Computed values

When the (010) facet of ZrIrAu (Cmcm) is calculated with r²SCAN, the surface energy is 1.56 J/m2.
We ran r²SCAN on the (010) facet of Sr2LaCu4O8 (Cmmm) and found that its surface energy is 0.91 J/m2.